DFT results

## BaPd4In6 (#187)
DFT-r2SCAN results
bulk modulus: 86 GPa

## Ba5Al5Ge (#187)
DFT-r2SCAN results
electrons per atom (filled shells, Ge 4p): 4.1
band centre from the Fermi level (filled shells, Ge 4p): -0.77 eV

## Zr6PtPd (#200)
optB86b-vdW results
density of states within about 0.4 eV of the Fermi level: 1.150 states/eV per atom

## Ba5Sb2OTe (P4/mmm)
DFT-PBEsol results
lowest optical phonon at the zone centre (negative if imaginary): -60.97 cm⁻¹

## MgSc2GeO6 (#164), (0001) in-plane biaxial strain of -1.6%
DFT-PBEsol results
volume: 11.8 Å³ per atom

## Ru2CuAl (#123)
DFT (LDA) results
energy of formation: -0.10 eV per atom

## ordered In0.5Ga0.5P0.5As0.5 (#25)
DFT-r2SCAN results
lowest optical phonon at the zone centre (negative if imaginary): 48.58 cm⁻¹

## Pr3OsO7 (#63)
r2SCAN shifted to the HSE06 gap results
refractive index at long wavelengths: 2.22
electronic permittivity: 4.91
refractive index at 589 nm: 2.34
birefringence at long wavelengths: 0.093
birefringence at 589 nm: 0.185
onset of direct absorption at 1 per μm: 2.62 eV